DFT results

Calculations on La5Au2Zn (I4/mcm, no. 140) with r2SCAN yield a cell volume of 943.0 Å³ and a number of formula units Z of 4. Calculations on VMn2Al5 (I4/mmm) with r2SCAN yield a conventional cell volume of 224.5 Å³ and a number of atoms in the cell of 16. Calculations on samarium nickelate (Pnma, no. 62) with r2SCAN+U yield a unit-cell volume (20 atoms) of 219.0 Å³ and a volume per atom of 10.95 Å³. Calculations on SrMgAg2In2 (P-3m1, no. 164) with HSE06 yield a unit cell volume of 151.5 Å³ and a number of atoms in the cell of 6. Calculations on Cu4Al3GaTe8 (C2, no. 5) with PBEsol yield a conventional cell volume of 860.3 Å³ and a number of formula units Z of 2. With EAM (force field), we obtain for PdAu2 (C2/m, no. 12) a volume of the conventional unit cell of 194.5 Å³ and a number of atoms in the cell of 12. Calculations on AuSn2Sb2 (Aea2, no. 41) with PBEsol yield a conventional cell volume of 507.7 Å³ and a number of formula units Z of 4. Calculations on Ga4N2PSb (R3m, no. 160) with rev-vdW-DF2 yield a unit cell volume (hexagonal axes) of 417.0 Å³ and a number of formula units Z of 3. With SevenNet-l3i5 (machine-learned potential), we obtain for perovskite gadolinium scandate a unit cell volume of 256.0 Å³ and a number of formula units Z of 4. With r2SCAN+D4, we obtain for YNbN2I2 (P2/c, no. 13) a unit cell volume (12 atoms) of 300.7 Å³. With r2SCAN, we obtain for ScInAl2N4 (C2/m, no. 12) a cell volume V (16 atoms) of 162.2 Å³ and a volume per atom of 10.14 Å³. Calculations on EuYON (P4/nmm) with r2SCAN yield a unit cell volume (Z = 2) of 122.2 Å³. Calculations on SrNi2As2 (I4/mmm, no. 139) with r2SCAN yield a cell volume (10 atoms) of 181.6 Å³ and a volume per atom of 18.16 Å³. Calculations on CsSb5Te8 (C2/m, no. 12) with r2SCAN+rVV10 yield a volume of the conventional unit cell (28 atoms) of 1007 Å³. Calculations on InVSe2 (P-6m2, no. 187) with HISS yield a volume of the unit cell (Z = 1) of 83.04 Å³ and a volume per atom of 20.76 Å³. Calculations on CaSc2AlO (P4/mmm, no. 123) with AM05 yield a cell volume of 90.20 Å³, a number of formula units Z of 1 and a volume per atom of 18.04 Å³. With r2SCAN+rVV10, we obtain for Sr2La4Bi3O2 (I4/mmm) a volume of the unit cell (Z = 2) of 653.0 Å³. Calculations on LaSrMg4 (F-43m, no. 216) with SCAN yield a volume of the unit cell of 709.7 Å³ and a number of formula units Z of 4. Calculations on Sr3VO6 (Cm, no. 8) with HSE06 yield a cell volume V (40 atoms) of 672.4 Å³. Calculations on Ti5Mo4Zn (P4/mmm, no. 123) with r2SCAN yield a cell volume of 157.1 Å³ and a number of atoms in the cell of 10. With r2SCAN, we obtain for CaCu4O3 (Pmmm, no. 47) a cell volume V (Z = 3) of 280.1 Å³ and a volume per atom of 11.67 Å³. Calculations on Sc2PdCu (P4/mmm, no. 123) with optB88-vdW yield a cell volume V of 70.48 Å³, a number of atoms in the cell of 4 and a volume per atom of 17.62 Å³. With r2SCAN, we obtain for HfFeGa5 (P4/mmm, no. 123) a cell volume V (7 atoms) of 109.7 Å³. With LDA, we obtain for MgCd2SeSTe (Cm) a volume of the unit cell (12 atoms) of 331.3 Å³. Calculations on NbInN2 (P4/mmm, no. 123) with PBE yield a volume of the conventional unit cell (4 atoms) of 49.15 Å³ and a volume per atom of 12.29 Å³. Calculations on Pd7Cd (Fm-3m, no. 225) with OFR2 yield a cell volume V (Z = 4) of 482.2 Å³ and a volume per atom of 15.07 Å³. Calculations on Co4Ag3In3Sn2 (R3m) with PBEsol (remark: not the ground state) yield a conventional cell volume (hexagonal axes, Z = 3) of 652.6 Å³. Calculations on Sc3Hf2NbIr6 (Cmmm) with HSE06 yield a unit-cell volume (24 atoms) of 401.9 Å³. Calculations on PtAu2Sn3 (R-3c, no. 167) with r2SCAN yield a volume of the conventional unit cell (hexagonal axes, Z = 6) of 787.3 Å³ and a volume per atom of 21.87 Å³. With PBEsol+D3(BJ), we obtain for strontium stannate (Cmcm, no. 63) a unit cell volume (20 atoms) of 258.9 Å³ and a volume per atom of 12.95 Å³. With LDA, we obtain for MgZr2Pd3 (P4/mmm, no. 123) a cell volume of 101.3 Å³ and a number of formula units Z of 1. With r2SCAN+rVV10, we obtain for Cu2MgSiTe4 (Pc, no. 7) a volume of the unit cell (16 atoms) of 438.7 Å³.